Calculated properties

Task: estimate the r2SCAN+rVV10 result for R-3m Sb(0001) on Pna21 CdP2(100) (remark: this method failed a lab check: work of separation).
Answer: ideal work of separation 0.48 J m-2

Q: What does r2SCAN+rVV10 give for Fd-3m LaRh2(111) on C2/c SnNb2O6(100) (remark: this method failed a lab check: work of separation)?
A: The ideal work of separation is 2.96 J m-2.

Q: What does r2SCAN+rVV10 give for NaF (100) deposited on BaF2 (111)?
A: The ideal work of separation is 0.309 J m-2, the minimum interfacial distance is 2.37 Å and the interface dipole is -0.596 eV.

Task: estimate the r2SCAN+rVV10 result for I41/amd Sn(100) on Fm-3m ThGe(100), fit 2.
Answer: ideal work of separation 1.40 J m-2, minimum interfacial distance 2.82 Å and Φ(Sn) − Φ(ThGe) 0.314 eV

Q: What does r2SCAN+rVV10 give for I4/mcm CuAl2(211) on Pm-3m RbCaF3(110) (remark: this method failed a lab check: work of separation)?
A: The ideal work of separation is 0.87 J m-2.

Q: What does r2SCAN+rVV10 give for NiAl (110) deposited on GdNbO4 (110), fit 3 (remark: this method failed a lab check: work of separation)?
A: The ideal work of separation is 1.01 J m-2.

Task: estimate the r2SCAN+rVV10 result for TaNi3 (010) deposited on FeGa3 (001) (remark: this method failed a lab check: work of separation).
Answer: ideal work of separation 4.33 J m-2

Task: estimate the r2SCAN+rVV10 result for Fm-3m Pd(110) on F-43m ZnS(110) (remark: this method failed a lab check: work of separation).
Answer: ideal work of separation 1.78 J m-2

Q: What does r2SCAN+rVV10 give for SrO (100) deposited on Cs2ZrCl6 (100)?
A: The ideal work of separation is 0.18 J m-2, the minimum interfacial distance is 3.35 Å and the interface dipole is 0.32 eV.

Q: What does r2SCAN+rVV10 give for Ta2N (10-10) deposited on Ca3Ti2O7 (110) (remark: this method failed a lab check: work of separation)?
A: The ideal work of separation is 2.35 J m-2.

Task: estimate the r2SCAN+rVV10 result for I4/mmm TaNi2(001) on Pnnm CuSe2(101).
Answer: ideal work of separation 3.12 J m-2, minimum interfacial distance 2.27 Å and Φ(TaNi2) − Φ(CuSe2) 0.02 eV

Q: What does r2SCAN+rVV10 give for Im-3m W(110) on F-43m AlP(110) (remark: this method failed a lab check: work of separation)?
A: The ideal work of separation is 2.98 J m-2.

Task: estimate the r2SCAN+rVV10 result for Pnma YAlO3(001) on Cmc21 Gd3GaO6(110).
Answer: ideal work of separation 2.39 J m-2, minimum interfacial distance 1.98 Å and interface dipole 0.978 eV

Task: estimate the r2SCAN+rVV10 result for Pm-3m RbMnF3(110) on Fm-3m ZrO2(110).
Answer: ideal work of separation 1.46 J m-2, minimum interfacial distance 1.97 Å and interface dipole 1.18 eV

Q: What does r2SCAN+rVV10 give for CuSbS2 (001) deposited on Zr3GeO8 (101)?
A: The ideal work of separation is 0.916 J m-2, the minimum interfacial distance is 2.25 Å and the interface dipole is 0.458 eV.

Q: What does r2SCAN+rVV10 give for Cmcm ZrSi(001) on Pmmn CuTe(001)?
A: The ideal work of separation is 0.96 J m-2, the minimum interfacial distance is 2.88 Å and the Φ(ZrSi) − Φ(CuTe) is -1.11 eV.

Q: What does r2SCAN+rVV10 give for TaN (10-11) [P-62m] deposited on ZrSe3 (001) (remark: this method failed a lab check: work of separation)?
A: The ideal work of separation is 1.20 J m-2.

Task: estimate the r2SCAN+rVV10 result for YCuO2 (10-10) deposited on Au2O3 (100).
Answer: ideal work of separation 1.50 J m-2, minimum interfacial distance 1.83 Å and interface dipole -0.83 eV

Q: What does r2SCAN+rVV10 give for CaF2 (110) deposited on AlInP2 (100) [zincblende (110)]?
A: The ideal work of separation is 1.30 J m-2, the minimum interfacial distance is 1.80 Å and the interface dipole is -2.55 eV.

Q: What does r2SCAN+rVV10 give for TiAl3 (112) deposited on HfB2 (11-20)?
A: The ideal work of separation is 3.88 J m-2, the minimum interfacial distance is 2.25 Å and the Φ(TiAl3) − Φ(HfB2) is -0.328 eV.

Q: What does r2SCAN+rVV10 give for MgMoN2 (0001) deposited on BaCu2O2 (100)?
A: The ideal work of separation is 2.18 J m-2, the minimum interfacial distance is 1.87 Å and the interface dipole is 0.57 eV.

Task: estimate the r2SCAN+rVV10 result for Ti4O5 (101) deposited on NbAs2 (001), fit 2.
Answer: ideal work of separation 3.64 J m-2, minimum interfacial distance 2.50 Å and Φ(Ti4O5) − Φ(NbAs2) -1.83 eV

Q: What does r2SCAN+rVV10 give for Au(001) on VN(110) (rock salt structure)?
A: The ideal work of separation is 2.27 J m-2, the metal–substrate work of adhesion Wa (not exceeding 2σ_metal) is 2.27 J m-2 and the equilibrium interfacial distance d0 is 2.25 Å.

Q: What does r2SCAN+rVV10 give for Ag (111) deposited on YOF (0001) (remark: this method failed a lab check: work of separation)?
A: The ideal work of separation is 0.446 J m-2.

Q: What does r2SCAN+rVV10 give for BeSe (110) deposited on tetragonal PbTiO3 (100)?
A: The ideal work of separation is 0.690 J m-2, the minimum interfacial distance is 1.52 Å and the interface dipole is 1.43 eV.

Task: estimate the r2SCAN+rVV10 result for InGaAs2 (001) [zincblende (100)] deposited on ZnP2 (001).
Answer: ideal work of separation 0.581 J m-2, minimum interfacial distance 2.46 Å and interface dipole -0.133 eV

Task: estimate the r2SCAN+rVV10 result for ThIr5 (10-10) deposited on MgAs4 (101) (remark: this method failed a lab check: work of separation).
Answer: ideal work of separation 2.16 J m-2

Q: What does r2SCAN+rVV10 give for NbB (010) deposited on ZrN (100)?
A: The ideal work of separation is 5.61 J m-2, the minimum interfacial distance is 2.21 Å and the Φ(NbB) − Φ(ZrN) is 1.85 eV.

Task: estimate the r2SCAN+rVV10 result for I4/mmm TiAl3(112) on C2/m Sr2Ru3O10(100).
Answer: ideal work of separation 3.34 J m-2, minimum interfacial distance 1.79 Å and Φ(TiAl3) − Φ(Sr2Ru3O10) 0.128 eV

Task: estimate the r2SCAN+rVV10 result for Rb3AuO (100) deposited on Rb2Se3 (010).
Answer: ideal work of separation 0.48 J m-2, minimum interfacial distance 2.70 Å and interface dipole -0.01 eV

Task: estimate the r2SCAN+rVV10 result for LiZn (110) deposited on Lu2O3 (110) (remark: this method failed a lab check: work of separation).
Answer: ideal work of separation 1.28 J m-2

Q: What does r2SCAN+rVV10 give for PtAl (100) deposited on hexagonal La (0001)?
A: The ideal work of separation is 2.66 J m-2, the minimum interfacial distance is 2.85 Å and the Φ(PtAl) − Φ(La) is 1.16 eV.